Computed values

hexagonal BeCaGe [P-6m2] was studied in r2SCAN, harmonic, at constant volume, where its molar heat capacity at constant volume at 298 K (harmonic, r²SCAN) equals 64.8 J/(mol K).